r²SCAN gives W12MoNb2Ta (space group Fmmm) a unit cell volume (64 atoms) of 1037 Å³. MACE-MPA-0 (machine-learned potential) predicts that In2IrBa (space group Cmcm) has a unit cell volume of 428.5 Å³ and a number of atoms in the cell of 16.